First-principles data

r2SCAN gives YB2C2 in P4/mbm a calculated density of 4.38 g cm⁻³, a cohesion energy of 6.88 eV per atom and a DOS at E$_{F}$ of 0.182 per eV per atom.

r2SCAN predicts that Na4MgTi4Te9 in P3m1 has a calculated density of 4.84 g cm⁻³, an energy above the lowest-energy combination of other phases of 22 meV per atom, a cohesion energy of 3.48 eV per atom and a DOS at E$_{F}$ of 0.26 per eV per atom.

r²SCAN+rVV10 predicts that Ba$_{2}$Bi$_{2}$O$_{2}$Te$_{3}$ in C2/m has a calculated density of 6.82 g cm⁻³, an energy above the lowest-energy combination of other phases of -67 meV per atom and a cohesion energy of 4.11 eV per atom.

r2SCAN predicts that Tc$_{3}$Pt in P6$_{3}$/mmc has a calculated density of 14.14 g cm⁻³, an energy above the lowest-energy combination of other phases of -200 meV per atom, a cohesion energy of 6.41 eV per atom and a DOS at E$_{F}$ of 0.35 per eV per atom.

r2SCAN predicts that ZrBi3N in P2/m has a calculated density of 9.23 g cm⁻³, an energy above the lowest-energy combination of other phases of 52 meV per atom, a cohesion energy of 4.19 eV per atom and a DOS at E$_{F}$ of 0.20 per eV per atom.

r2SCAN gives YFe3 in R-3m a calculated density of 6.75 g cm⁻³, an energy above the lowest-energy combination of other phases of 28 meV per atom, a cohesion energy of 4.52 eV per atom and a DOS at E$_{F}$ of 0.58 per eV per atom.

PBEsol gives Th$_{3}$PaC$_{4}$ in I4/mmm a calculated density of 11.30 g cm⁻³, an energy above the lowest-energy combination of other phases of 33 meV per atom and a DOS at E$_{F}$ of 0.62 per eV per atom.

PBEsol predicts that NaBr in P6$_{3}$/mmc (at p = 3 GPa) has a calculated density of 3.057 g cm⁻³, an average nearest-neighbor distance of 2.752 Å and a mean distance d$_{avg}$ of the 4 nearest atoms from the Na site of 2.774 Å. Measurements on NaBr (Fm-3m) at ambient pressure find a density of 3.2 g/cm³ (single crystal, 293 K).

r²SCAN+rVV10 predicts that glassy Hf$_{26.7}$Y$_{5.1}$Zr$_{2.4}$O$_{65.8}$ (remark: a learned potential made the glass) has a mass density (ρ) of 8.34 g cm⁻³.

r2SCAN gives FeNiF$_{6}$ in R$\bar{3}$ a calculated density of 4.089 g cm⁻³, an average nearest-neighbor distance of 1.888 Å, a unit cell dimension a of 4.947 Å, a c lattice constant of 13.14 Å and a mean distance d$_{avg}$ of the 6 nearest atoms from the Ni site of 1.900 Å.

r²SCAN+rVV10 gives P$_{2}$Se$_{5}$ in P$\bar{1}$ (without spin polarization) a calculated density of 3.88 g cm⁻³ and a cohesion energy of 2.93 eV per atom.

r2SCAN gives Sr$_{2}$PtAg$_{3}$Sn$_{4}$ in P$\bar{4}$m2 a calculated density of 7.77 g cm⁻³.